Simulation summary

Ag₅KCl₈ (P-1) | r²SCAN+rVV10 | volume of the unit cell (Z = 1): 326.9 Å³